RbVOI4 [C2/m] by r2SCAN+D3(BJ) => unit cell volume (14 atoms) 456.7 Å³, volume per atom 32.62 Å³
Hf2Zr3TaN6 [P3m1, No. 156] by SCAN => unit-cell volume (12 atoms) 138.1 Å³, volume per atom 11.51 Å³
Sc3BPb [Pm-3m] by PET-OMat-S (machine-learned potential) => volume of the unit cell (Z = 1) 102.7 Å³
Al2B3N5 [Imm2, No. 44] by DFT-PBEsol => cell volume V (20 atoms) 151.2 Å³
La8Rh2C [C2/m] by DFT-r2SCAN => cell volume V 682.2 Å³, number of atoms in the cell 22
WMn2B4 [Immm, No. 71] by DFT-r2SCAN => cell volume V 119.4 Å³, number of atoms in the cell 14
monoclinic GaAlO3 [C2/m, No. 12] by MACE-MPA-0 (machine-learned potential) => unit cell volume 207.9 Å³, number of formula units Z 4
MgBeSi2P4 [I-4, No. 82] by LAK => unit cell volume (16 atoms) 303.5 Å³
Sr2Mg6IrPd [Fm-3m, No. 225] by DFT-r2SCAN => volume of the unit cell 1050 Å³, number of formula units Z 4, volume per atom 26.26 Å³
FeB-type HfSi by DFT-PBEsol => conventional cell volume (Z = 4) 133.5 Å³
rhombohedral BaTiO3 by rigid-ion Morse (force field) (remark: doubtful) => unit cell volume (hexagonal axes) 192.4 Å³, number of atoms in the cell 15
NbMo [Pm-3m] by PET-OMat-S (machine-learned potential) => unit cell volume (2 atoms) 33.86 Å³
Ti2Ga4Te [P4/nmm, No. 129] by r2SCAN+rVV10 => volume of the unit cell 238.4 Å³, number of atoms in the cell 14
CuAl2-type Ta2Ni [I4/mcm, No. 140] by DFT-r2SCAN => unit cell volume (Z = 4) 185.4 Å³
In2GaAs2Sb [C2/m, No. 12] by PET-OMAD-S (machine-learned potential) => unit cell volume (12 atoms) 273.6 Å³, volume per atom 22.80 Å³
half-Heusler YPtBi by DFT (LDA) => unit cell volume (12 atoms) 287.2 Å³, volume per atom 23.93 Å³
CdZn2Te3 [Imm2, No. 44] by r2SCAN+rVV10 => volume of the unit cell 361.3 Å³, number of formula units Z 2
beta-ThSi2 by revPBE => unit cell volume 62.13 Å³, number of formula units Z 1
PbTa2S3 [P-6m2] by DFT-r2SCAN => cell volume V (6 atoms) 118.6 Å³, volume per atom 19.77 Å³
ErNi4Ge [Cmmm, No. 65] by DFT-r2SCAN => unit-cell volume 162.0 Å³, number of formula units Z 2, volume per atom 13.50 Å³
antifluorite K2S by DFT-PBE => unit cell volume (12 atoms) 416.4 Å³, volume per atom 34.70 Å³
Ga6PAs5 [P3m1, No. 156] by GFN1-xTB (tight binding) => volume of the conventional unit cell 285.0 Å³, number of atoms in the cell 12
SrCaPdAg [Amm2, No. 38] by DFT-r2SCAN => unit cell volume (8 atoms) 216.7 Å³
BHF2 [Cmcm, No. 63] by HSE06+D3 => unit cell volume (Z = 4) 243.0 Å³